Compound, Space group, Method, Result
monoclinic Np2BrCl5, Pm, r2SCAN+U, average Bader volume per Np atom 20.1 Å³; average Bader volume per Br atom 32.1 Å³; average Bader volume per Cl atom 26.9 Å³
tetragonal Sc2Ba2Sb2As, I4/mmm, r2SCAN+rVV10, average Bader volume per Ba atom 32.4 Å³; average Bader volume per Sc atom 12.7 Å³; average Bader volume per Sb atom 52.2 Å³; average Bader volume per As atom 29.6 Å³